Within r²SCAN, SrNiSn2 [#63] is found to have a nearest neighbours (Ni–Sn) of 2.51 Å and a nearest neighbours (Sr–Sn) of 3.44 Å.
amorphous silicon boron aluminum oxynitride (B/(Si+B+Al) = 0.31, Al/(Si+B+Al) = 0.12, N/(N+O) = 0.57) was studied in r²SCAN+rVV10 (remark: a learned potential made the glass), where its mean Born charge (Al) equals 2.80 e, its mean Born charge (B) equals 2.11 e, its mean Born charge (N) equals -2.17 e, its mean Born charge (O) equals -1.84 e and its mean Born charge (Si) equals 3.23 e.
Within r²SCAN shifted to the HSE06 gap, Na2Rh2US6 [#12] is found to have a refractive index at long wavelengths of 2.74, an electronic permittivity of 7.50, a refractive index at 589 nm of 3.12, a birefringence at long wavelengths of 0.497, a birefringence at 589 nm of 0.986 and an onset of direct absorption at 1 per μm of 1.83 eV.
NbPd2Zn [P4/mmm] was studied in r²SCAN (remark: metallic, and in good metals electrons carry most of the heat), where its bulk over shear modulus equals 2.47, its longitudinal sound speed equals 5.24 km/s, its transverse sound speed equals 2.69 km/s, its mean sound speed equals 3.01 km/s, its Debye temperature equals 364 K and its minimum lattice thermal conductivity equals 0.97 W/(m K).